HSE12s predicts that Pt₃PdCo₈Ni₄ [P3m1] (remark: another spin order may be lower) has a net moment per formula unit of 20.98 μB.